| crystal | symmetry | functional | result |
|---|---|---|---|
| Ag1 Ni2 Pd8 | No. 12 | DFT-r2SCAN | unit-cell volume (Z = 2) 319.9 Å³ |
| GaB4N3P2 | Cm | DFT-PBEsol | unit-cell volume (20 atoms) 184.9 Å³ |
| Co3 Sc1 Si7 | No. 167 | DFT-r2SCAN | unit-cell volume (hexagonal axes) 839.5 Å³; number of atoms in the cell 66; volume per atom 12.72 Å³ |
| Au6 Ba1 In4 | No. 174 | DFT-r2SCAN | unit-cell volume (Z = 1) 246.7 Å³; volume per atom 22.43 Å³ |
| NbSnSe2 | P-6m2 | DFT-r2SCAN | unit-cell volume 94.92 Å³; number of formula units Z 1 |
| Al3 In5 N8 | No. 8 | BEEF-vdW | unit-cell volume 446.2 Å³; number of atoms in the cell 32 |
| Br1 Cl1 Na2 | No. 65 | DFT-r2SCAN | unit-cell volume 533.9 Å³; number of formula units Z 4 |
| monoclinic WO2 | P21/c | SCAN | unit-cell volume 132.0 Å³; number of atoms in the cell 12 |